DFT results

CsRbPa2Te6 [Fm-3m] | HSE06 | B (HSE06) 45 GPa | shear modulus (HSE06) 21 GPa | elastic modulus E at the HSE06 level 53 GPa
Cu7S4 [Pnma] | HSE06 | B (HSE06) 80 GPa | shear modulus (HSE06) 19 GPa | elastic modulus E at the HSE06 level 54 GPa